Computed values

| Formula | Space group | Case | Method | Remark | Result |
|---|---|---|---|---|---|
| Cs₂Co(CO₃)₂ | C2/m | - | r2SCAN+U+rVV10 | - | nearest-neighbour C–O distance 1.28 Å; nearest-neighbour Co–O distance 2.08 Å; nearest-neighbour Cs–O distance 2.92 Å |
| TbRuAsO | P4/nmm | holes | r2SCAN + spin-orbit coupling | The undoped crystal's own electrons and holes change the coefficient by 10 μV/K or more up to 10²¹ per cm³ at 300 K, up to 10²¹ at 600 K and up to 10²¹ at 900 K, and the second set's often at heavier doping and lower temperature too. Those values hang on the overlap, and on giving electrons and holes the same relaxation time. r2SCAN can close a real gap. In the DFT code and without spin-orbit coupling, HSE06 gives these bands no gap | Seebeck coefficient S at T = 300 K and doping concentration 1e+18 cm⁻³ 6 μV K⁻¹; Seebeck coefficient S at T = 300 K and doping concentration 1e+19 cm⁻³ 6 μV K⁻¹; Seebeck coefficient S at T = 300 K and doping concentration 1e+20 cm⁻³ 5 μV K⁻¹; Seebeck coefficient S at T = 300 K and doping concentration 1e+21 cm⁻³ 3 μV K⁻¹ |
| Gd3Mg2Au3Al | Amm2 | - | r2SCAN meta-GGA | - | EFG tensor eigenvalue V_zz for Mg 0.28 ×10²¹ V/m²; EFG asymmetry (Mg) 0.65; magnitude of C_Q(Mg) 1.34 MHz; highest ν_NQR(Mg) 0.377 MHz; EFG tensor eigenvalue V_zz for Al -0.44 ×10²¹ V/m² |
| ScZrSnC | P63mc | - | PBEsol + spin-orbit coupling | - | Tc with μ* = 0.10 0.00 K; Tc with μ* = 0.16 0.00 K |
| (100)-oriented MgCoZn₁₂ surface | C2/m | 10.4 Å film | r2SCAN meta-GGA | - | surface energy γ 1.2 J m-2 |
| SiTe2 | P21/c | - | r2SCAN+rVV10 | - | m_h* (11° from c) 0.34 m_0; m*_h,b 0.72 m_0; hole effective mass at 11 degrees from the direction perpendicular to the bc plane 1.2 m_0 |
| Ti2CoPd | P4/mmm | (110) surface, 9.9 Å film | r2SCAN meta-GGA | doubtful | mean nearest-neighbour distance 2.555 Å; separation of the film's two opposite outermost atomic planes 8.325 Å; minimum atomic pair distance r_min 2.435 Å |
| CdSiN₂ | I4̄2d | -2.25% biaxial strain in the (001) plane, other dimensions held | PET-OMAD-S (machine-learned potential) | - | strain energy 16.17 meV per atom; average in-plane stress (σ_xx + σ_yy)/2 (tensile > 0) -10.35 GPa |
| C₁₄H₁₁N₂O₁₁Tb | P1̄ | - | r2SCAN+rVV10 | - | valence-band separation E_v1 − E_v2 0.02 eV |
| Ni₃OsO₆ | R3 | - | r2SCAN+U | - | largest atomic magnetic moment 1.64 μB; magnetization 0.00 T; magnitude of the spin polarisation of the Fermi-level density of states 100 % |
| xenotime TbPO₄ | - | Mn_Tb defect | r2SCAN with HSE06 band edges | - | number of unpaired non-4f electrons (q = +1) 3; number of unpaired non-4f electrons (q = 0) 4; number of unpaired non-4f electrons (q = -1) 5; number of unpaired non-4f electrons (q = -4) 4 |
| Mn₂Al₄Si₅O₁₈ | Cccm | - | HSE06 hybrid DFT | - | calculated minimum direct energy gap 5.32 eV |